Simulation summary

Q: What does PET-OMAD-S (machine-learned potential) give for Ga2InP3 (space group R3)?
A: The cell volume V (hexagonal axes, 36 atoms) is 785.4 Å³.

Q: What does HSEsol give for InYS3 (space group P212121)?
A: The cell volume V is 427.6 Å³, the number of formula units Z is 4 and the volume per atom is 21.38 Å³.

Task: estimate the r2SCAN+rVV10 result for PbGe3Si (space group Imm2).
Answer: cell volume V 502.8 Å³ and number of formula units Z 4

Task: estimate the PBE result for Ni2K8Se2Cl7 (space group I4/mmm).
Answer: cell volume V (Z = 2) 997.5 Å³

Task: estimate the r2SCAN+rVV10 result for LaCsTeS (space group R3m).
Answer: cell volume V (hexagonal axes) 445.7 Å³ and number of formula units Z 3

Q: What does EAM (force field) give for face-centered cubic Al?
A: The cell volume V (4 atoms) is 66.44 Å³.

Q: What does MACE-MPA-0 (machine-learned potential) give for Hg3ZnMg2O6 (space group C2/m)?
A: The cell volume V (Z = 2) is 338.5 Å³.

Q: What does PET-OMat-S+D3(BJ) (machine-learned potential) give for W3SeS4Te (space group Cm)?
A: The cell volume V is 347.1 Å³ and the number of atoms in the cell is 18.

Task: estimate the PBEsol result for InYO3 (space group R32).
Answer: cell volume V (hexagonal axes, 30 atoms) 407.8 Å³

Q: What does EAM (force field) give for Al6AuAg7 (space group Amm2)?
A: The cell volume V (Z = 2) is 487.7 Å³.

Q: What does r2SCANh give for B3 AlP?
A: The cell volume V (Z = 4) is 163.2 Å³.

Q: What does r2SCAN give for Ga2CoMn (space group P42/mnm)?
A: The cell volume V (16 atoms) is 241.0 Å³.